DFT results

formula	space group	system	method	remark	computed band gap [eV]
Zn15SiSe6S10	R3m, No. 160	-	DD-RSH-CAM with spin-orbit coupling	-	2.28
Cs2Li3Br5	C2/m	-	HSE	-	5.70
arsenic nitride	Cm, No. 8	-	HSE	-	2.26
W4CuAl3	P3m1, No. 156	-	HISS+SOC	-	0.00
TlSe-type In0.5Ga0.5Te	-	-	HISS	-	0.30
GdBi3O4Br4	P4mm, No. 99	-	HSE	-	2.92
SrNb3F9	P-1, No. 2	-	evGW0	-	3.45
Na4BaTi2Si10B2O30	P-1, No. 2	-	HSE	-	5.39
Pb2Cd2ZnSe5	Cm	-	OFR2	-	1.35
KCoB4O6F3	P21/c, No. 14	-	r²SCAN+U	-	3.94
PrNb3O9	P21/c, No. 14	-	r²SCAN	4f levels left out	3.47
Y3AsTe2	P-3m1	-	HSE	-	0.00
MnNi4Rh	C2/m, No. 12	-	r²SCAN	-	0.00
KSnOF3	Pnma, No. 62	-	HSE	-	4.76
Ca6Br5Cl7	Amm2, No. 38	-	HSE	-	6.24
Sr2CaPbTe4	P2/m	+1.5% uniaxial strain along [001]	evGW0@r²SCAN	-	3.00